pyrophanite (manganese metatitanate) / AM05 / m_spin(Mn): 3.83 μ_B; vs observed: ordered moment 4.6 μB (for Mn, neutron diffraction)
MnB4 [P21/c] / revTPSS / m_spin(Mn): 0.00 μ_B
tetragonal zinc manganese oxide [I41/amd, tetragonal] / optB86b-vdW / m_spin(Mn): 3.08 μ_B
hexagonal yttrium manganate [P63cm, hexagonal] / r2SCAN+D3 / m_spin(Mn): 3.17 μ_B; vs observed: ordered moment 3.5 μB (hexagonal YMnO3 type, for Mn, neutron diffraction)
perovskite sodium trifluoromanganate / optB86b-vdW / m_spin(Mn): 4.14 μ_B